TaY₃O₇ (Cmcm, #63)
functional: PBEsol
min. optical phonon freq. at Γ (imag. as negative): -71.48 1/cm
direction-averaged optical dielectric constant: 4.657
n∞ (orientational average): 2.158

ordered MnS₀.₇₅Se₀.₂₅ (Cm, #8)
functional: r2SCAN
remark: not the ground state
min. optical phonon freq. at Γ (imag. as negative): 54.62 1/cm

WAg2 (Immm)
functional: PET-OMat-S (machine-learned potential)
min. optical phonon freq. at Γ (imag. as negative): 86.69 1/cm

IrNbTaTi (F4̄3m, #216)
functional: PET-MAD-S 1.6 (machine-learned potential)
min. optical phonon freq. at Γ (imag. as negative): 126.8 1/cm